Computed values

DFT-r2SCAN gives tetragonal Ni9Pt2Ge (space group P4/mmm, tetragonal) a magnitude of the Pt spin magnetic moment with spin-orbit coupling of 0.29 μB and a net μ_spin (SOC) of 6.06 μB per formula unit. r2SCAN+rVV10 gives triclinic C24H40O2 (space group P-1, triclinic) an energy above the hull (EAH) of 135 meV per atom, a cohesive energy of 4.44 eV/atom and a ρ_calc of 1.19 g/cm3. DFT-r2SCAN predicts that a v_V[0] center in orthorhombic TaVO5 (space group Pnma, orthorhombic) (V-rich) has a formation energy without structural relaxation of 17.81 eV and a change in net magnetic moment of 1 μB. r2SCAN with HSE06 band edges gives a H_i center in orthorhombic Rb2Pt(CN)4 (space group Imma, orthorhombic) an unpaired electron count at charge +1 of 0.00, an unpaired electron count at charge 0 of 1 and an unpaired electron count at charge -1 of 0.00.